First-principles data

r²SCAN+rVV10 predicts that triclinic C16H8S4Se4 (P-1) has a stiffness matrix element C24 of 2.2 GPa, a stiffness matrix element C25 of -1.8 GPa, a stiffness matrix element C26 of 4.9 GPa, a stiffness matrix element C34 of 2.8 GPa, a stiffness matrix element C35 of 1.5 GPa and a stiffness matrix element C36 of 2.8 GPa.

r²SCAN+rVV10 predicts that monoclinic C16H12CuN8 (C2/c) has a stiffness matrix element C11 of 36.9 GPa, a stiffness matrix element C12 of 15.1 GPa, a stiffness matrix element C13 of 18.3 GPa, a stiffness matrix element C22 of 24.0 GPa, a stiffness matrix element C23 of 11.1 GPa and a stiffness matrix element C33 of 16.4 GPa.

r²SCAN predicts that tetragonal V5Ni4Pt (P4/mmm) has a stiffness matrix element C11 of 372 GPa, a stiffness matrix element C12 of 71.4 GPa, a stiffness matrix element C13 of 157 GPa, a stiffness matrix element C33 of 348 GPa, a stiffness matrix element C44 of 137 GPa and a stiffness matrix element C66 of 37.3 GPa.

r²SCAN predicts that monoclinic Zr2B (C2/m) has a stiffness matrix element C44 of 96.5 GPa, a stiffness matrix element C55 of 62.0 GPa, a stiffness matrix element C66 of 60.2 GPa, a stiffness matrix element C15 of 12.2 GPa, a stiffness matrix element C25 of 5.3 GPa and a stiffness matrix element C35 of -3.2 GPa.